Formula & Symmetry & System & Theory & Remark & Result \\
\hline
NbSc2B6 & P6/mmm, #191 & - & PBEsol+DMFT & - & γ_el 4.077 mJ/(mol K²) \\
SnCaSe2F & P4/nmm, #129 & - & r2SCAN+rVV10 & - & energy above the hull (EAH) 37 meV per atom; cohesive energy 4.34 eV per atom; DOS(E_F) 0.12 per eV per atom; unrenormalized Sommerfeld coefficient γ_0 1.40 mJ/(mol K²); D_calc 5.02 g/cm3; formation energy with SOC -1.943 eV per atom \\
YSc5Pd6 & Cmmm & - & r²SCAN & - & energy above the hull (EAH) 18 meV per atom; cohesive energy 4.96 eV per atom; DOS(E_F) 0.61 per eV per atom; unrenormalized Sommerfeld coefficient γ_0 17.2 mJ/(mol K²); D_calc 7.13 g/cm3 \\
Ag2CdSnTe4 & I-42m & - & r2SCAN+rVV10 & - & isochoric heat capacity C_V at T = 50 K 108.0 J/(mol K); isochoric heat capacity C_V at T = 100 K 163.2 J/(mol K); isochoric heat capacity C_V at T = 200 K 188.8 J/(mol K); isochoric heat capacity C_V at T = 298 K 194.4 J/(mol K); isochoric heat capacity C_V at T = 600 K 198.4 J/(mol K); isochoric heat capacity C_V at T = 1000 K 199.2 J/(mol K) \\
AlGaCu2Se4 & I-42m, #121 & - & r²SCAN & - & 50 K vibrational entropy 35.2 J/(mol K); 100 K vibrational entropy 100.0 J/(mol K); 200 K vibrational entropy 204.8 J/(mol K); 298 K vibrational entropy 276.8 J/(mol K); 600 K vibrational entropy 411.2 J/(mol K); 1000 K vibrational entropy 512.0 J/(mol K) \\
PbGe7O16 & C2, #5 & - & a learned potential, harmonic, at constant volume, without any electrons' part, on a structure that the potential relaxed and DFT didn't & - & MLIP harmonic C_V(298 K) 418 J/(mol K) \\
GaNi4Zr2Sb & C2/m, #12 & - & PBEsol+DMFT & - & γ_el 12.280 mJ/(mol K²) \\
Ta3Ru & P4/mmm & - & PBEsol+DMFT & - & γ_el 3.872 mJ/(mol K²) \\
RhFeBaP2 & I-4m2, #119 & - & PBEsol+DMFT & - & γ_el 5.570 mJ/(mol K²) \\
RuCaN3 & P2/m, #10 & - & r²SCAN & - & energy above the hull (EAH) 58 meV per atom; cohesive energy 4.91 eV per atom; DOS(E_F) 0.39 per eV per atom; unrenormalized Sommerfeld coefficient γ_0 4.60 mJ/(mol K²); D_calc 4.79 g/cm3 \\
amorphous silicon boron oxynitride (Si0.57B0.43O1.365N0.28) & - & - & r2SCAN+rVV10 & a learned potential made the glass & phonon entropy at 300 K 1.52 k_B per atom; zero-point vibrational energy (ZPVE) 117 meV per atom \\
RhAg6Cl12 & R-3, #148 & - & r2SCAN+rVV10 & - & energy above the hull (EAH) 15 meV per atom; cohesive energy 2.82 eV per atom; DOS(E_F) 0.45 per eV per atom; unrenormalized Sommerfeld coefficient γ_0 20.3 mJ/(mol K²); D_calc 4.61 g/cm3 \\
Nb3TeS & P21/m, #11 & - & r²SCAN & - & energy above the hull (EAH) 90 meV per atom; cohesive energy 5.50 eV per atom; DOS(E_F) 0.57 per eV per atom; unrenormalized Sommerfeld coefficient γ_0 6.75 mJ/(mol K²); D_calc 7.19 g/cm3; formation energy with SOC -0.591 eV per atom \\
Nb2O3 & R-3, #148 & - & r²SCAN & - & 50 K vibrational entropy 3.0 J/(mol K); 100 K vibrational entropy 16.0 J/(mol K); 200 K vibrational entropy 52.5 J/(mol K); 298 K vibrational entropy 87.0 J/(mol K); 600 K vibrational entropy 162.5 J/(mol K); 1000 K vibrational entropy 223.0 J/(mol K) \\
Al3Pd5 & Pbam, #55 & - & r²SCAN & - & 50 K vibrational entropy 24.0 J/(mol K); 100 K vibrational entropy 84.0 J/(mol K); 200 K vibrational entropy 186.4 J/(mol K); 298 K vibrational entropy 257.6 J/(mol K); 600 K vibrational entropy 392.0 J/(mol K); 1000 K vibrational entropy 492.8 J/(mol K) \\
Au5Sc & P-62m, #189 & - & r²SCAN & - & energy above the hull (EAH) 71 meV per atom; cohesive energy 3.94 eV per atom; DOS(E_F) 0.54 per eV per atom; unrenormalized Sommerfeld coefficient γ_0 7.62 mJ/(mol K²); D_calc 15.94 g/cm3; formation energy with SOC -0.425 eV per atom \\
ZnPtTi & Cmcm, #63 & - & r²SCAN & - & energy above the hull (EAH) 0.0 meV per atom; cohesive energy 4.73 eV per atom; DOS(E_F) 0.44 per eV per atom; unrenormalized Sommerfeld coefficient γ_0 3.12 mJ/(mol K²); D_calc 11.12 g/cm3; formation energy with SOC -0.780 eV per atom \\
Zr4CrFe3 & P4/mmm & on the lattice of Ti4CrFe3 & PBEsol+DMFT & - & γ_el 17.688 mJ/(mol K²) \\
CuRh2V & P4/mmm, #123 & - & r²SCAN & - & energy above the hull (EAH) 36 meV per atom; cohesive energy 5.16 eV per atom; DOS(E_F) 0.59 per eV per atom; unrenormalized Sommerfeld coefficient γ_0 5.56 mJ/(mol K²); D_calc 10.17 g/cm3 \\
Pd8Co & I4/mmm, #139 & - & r²SCAN & - & energy above the hull (EAH) 0.0 meV per atom; cohesive energy 4.19 eV per atom; DOS(E_F) 0.97 per eV per atom; unrenormalized Sommerfeld coefficient γ_0 20.52 mJ/(mol K²); D_calc 11.48 g/cm3 \\
ScIr2Al & P4/mmm & - & r²SCAN & - & energy above the hull (EAH) 28 meV per atom; cohesive energy 6.53 eV per atom; DOS(E_F) 0.20 per eV per atom; unrenormalized Sommerfeld coefficient γ_0 1.88 mJ/(mol K²); D_calc 12.67 g/cm3; formation energy with SOC -1.043 eV per atom \\
CrCo5Pt6 & Immm & - & r²SCAN & - & energy above the hull (EAH) 19 meV per atom; cohesive energy 5.28 eV per atom; DOS(E_F) 0.68 per eV per atom; unrenormalized Sommerfeld coefficient γ_0 19.3 mJ/(mol K²); D_calc 15.47 g/cm3; formation energy with SOC -0.172 eV per atom \\
ZnAgHf2 & P4mm, #99 & - & r²SCAN & - & energy above the hull (EAH) 43 meV per atom; cohesive energy 4.40 eV per atom; DOS(E_F) 0.30 per eV per atom; unrenormalized Sommerfeld coefficient γ_0 2.88 mJ/(mol K²); D_calc 11.68 g/cm3; formation energy with SOC -0.135 eV per atom \\
ScCaCF & Pmmn, #59 & - & PET-MAD, harmonic, on a structure that the potential relaxed and DFT didn't & - & upper-to-lower edge frequency ratio of the lowest phonon band gap (machine-learning potential, 1 if no gap) 1.08; ZPE (MLIP) 53.0 meV per atom; vibrational contribution to the entropy at T = 298 K (ML potential) 86.4 J/(mol K) \\